r2SCAN+rVV10 predicts that Na2AgSnCl8 [P-1, No. 2] has an effective electron mass at 20° to the [1−10] direction of 11 m_0 and an electron mass 17° off the ab-plane normal of 17 m_0.